DFT (r2SCAN) gives orthorhombic NbGeO₄ in Cmmm (1/1 superlattice) a density of states N(E) averaged over approximately EF ± 0.4 eV of 0.199 states/eV per atom.
hybrid DFT (HSE06) gives the (10-1) monoclinic BiMgVO₅ surface in P2₁/c (half a plane of O termination above half a plane of O, O, BiMg, O, V, 2 O, V, O, BiMg, O, 2 O, 2 O and O, from the bulk band edges) a surface ionization energy of 7.65 eV.
DFT (r2SCAN) predicts that tetragonal MnGa in I4₁/amd has a worst-axis resistivity scaling figure of merit ρ0 × λ of 25.6 ×10⁻¹⁶ Ω m² and a spin polarisation of the current of 63 %.
DFT (r2SCAN) gives the (0001) hexagonal BaPd₃Sn₂ surface in P6mm (3 Pd termination above Ba) an E_vac − EF of 3.87 eV.